Simulation summary

BiSbS<sub>3</sub> in C2/m by PET-MAD-S 1.6+D3(BJ) (machine-learned potential) -> volume of the conventional unit cell (Z = 4) 504.4 Å³, volume per atom 25.22 Å³
PbInAsSe in R3m by GGA-PBEsol -> cell volume (hexagonal axes, Z = 3) 396.9 Å³, volume per atom 33.07 Å³
Ni<sub>2</sub>AlGe in P4/mmm by GGA-PBEsol -> unit cell volume 47.55 Å³, number of formula units Z 1
CaY<sub>2</sub>Co in R3m by r²SCAN -> unit-cell volume (hexagonal axes) 360.5 Å³, number of atoms in the cell 12
YPt8P2 in C2/m by r²SCAN -> unit-cell volume 356.6 Å³, number of formula units Z 2, volume per atom 16.21 Å³
vanadium diselenide in R3m by r2SCAN+D3(BJ) -> cell volume (hexagonal axes) 182.6 Å³, number of formula units Z 3
ZrNH in F-43m by SCAN+rVV10 -> conventional cell volume (12 atoms) 124.7 Å³
Al<sub>3</sub>AsO<sub>6</sub> in P-3 by r2SCAN+D4 -> cell volume (Z = 2) 208.0 Å³, volume per atom 10.40 Å³
strontium stannate in R-3 by GGA-PBEsol -> cell volume (hexagonal axes, 30 atoms) 439.1 Å³
Y<sub>4</sub>Bi<sub>3</sub> in I-43d by r2SCAN+rVV10 -> conventional cell volume (Z = 4) 821.0 Å³
Pb<sub>2</sub>HgNpO<sub>8</sub> in Cmmm by r²SCAN -> cell volume V 349.7 Å³, number of formula units Z 2
P2Te5 in C2/m by r2SCAN+D3(BJ) -> volume of the unit cell 412.2 Å³, number of atoms in the cell 14
W<sub>2</sub>O<sub>3</sub>I<sub>4</sub> in C2/m by r2SCAN+rVV10 -> unit cell volume 477.4 Å³, number of formula units Z 2
AlGaSbAs in Cmmm by PET-OMAD-S (machine-learned potential) -> unit cell volume 434.1 Å³, number of formula units Z 4
RbLiSnF<sub>6</sub> in P-31c by r2SCAN+rVV10 -> volume of the unit cell 295.6 Å³, number of atoms in the cell 18
BaAu<sub>2</sub>SiTe<sub>3</sub>Se in P1 by r²SCAN -> conventional cell volume 258.6 Å³, number of formula units Z 1, volume per atom 32.32 Å³